First-principles data

[PET-OMat-S (machine-learned potential)] Pb3Ga8 (space group Immm): unit cell volume = 513.7 Å³, number of atoms in the cell = 22
[MACE-MPA-0 (machine-learned potential)] Pt2Ni5 (space group C2/m): volume of the conventional unit cell (Z = 2) = 173.6 Å³
[AM05] VNiSi (space group P63/mmc): conventional cell volume = 70.01 Å³, number of formula units Z = 2
[r2SCAN] B2 TiCo (space group Pm-3m): unit cell volume (2 atoms) = 26.65 Å³
[r2SCAN] CsCl-type SiRu (space group Pm-3m): unit-cell volume = 24.96 Å³, number of atoms in the cell = 2
[r2SCAN] ScBe4C2N (space group R3m): cell volume (hexagonal axes, 24 atoms) = 190.6 Å³
[rev-vdW-DF2] GeSe (space group F-43m): unit cell volume (Z = 4) = 250.8 Å³
[PBE] InGaO2 (space group P63/mmc): cell volume = 105.5 Å³, number of formula units Z = 2
[HSE06+D3] Nb2MoO7 (space group P21/c): cell volume V = 455.2 Å³, number of formula units Z = 4
[r2SCAN+rVV10] NaBa3Rh (space group P63/mmc): unit cell volume (10 atoms) = 453.6 Å³
[Stillinger-Weber (force field)] Cd3SeTe2 (space group P3m1): volume of the conventional unit cell = 381.5 Å³, number of atoms in the cell = 12, volume per atom = 31.79 Å³
[WC] HfTaGe2 (space group P4/mmm): conventional cell volume = 74.04 Å³, number of formula units Z = 1
[MACE-MPA-0 (machine-learned potential)] Li4Rh2MgPb (space group R3m): volume of the conventional unit cell (hexagonal axes, Z = 3) = 385.7 Å³, volume per atom = 16.07 Å³
[r2SCAN] PbMg4GeV2O12 (space group I212121): volume of the conventional unit cell (80 atoms) = 946.4 Å³, volume per atom = 11.83 Å³
[MACE-MPA-0 (machine-learned potential)] B4NPSb2 (space group R3m): unit-cell volume (hexagonal axes) = 323.7 Å³, number of atoms in the cell = 24, volume per atom = 13.49 Å³
[PBEsol] Cu2In3 (space group P-3m1): unit cell volume (Z = 1) = 94.66 Å³, volume per atom = 18.93 Å³
[PBE] Li2AuSb (space group F-43m): cell volume (16 atoms) = 288.7 Å³
[LDA] alpha-niobium(IV) oxide: unit cell volume (Z = 32) = 1093 Å³, volume per atom = 11.38 Å³
[PBE] Zr2GeSiO8 (space group Pmmm): cell volume = 132.1 Å³, number of atoms in the cell = 12
[r2SCAN] V3Os5Si (space group P-6): volume of the unit cell (18 atoms) = 245.7 Å³
[r2SCAN] Pd2InGa (space group P21): unit cell volume = 131.1 Å³, number of formula units Z = 2
[HSE06] Ba2HfSnO6 (space group Fm-3m): volume of the unit cell (Z = 4) = 570.0 Å³
[PBEsol] MgGa2Te4 (space group I-4): unit cell volume = 440.0 Å³, number of atoms in the cell = 14
[r2SCAN] Cs2AuCl (space group P4/mmm): unit-cell volume = 149.6 Å³, number of formula units Z = 1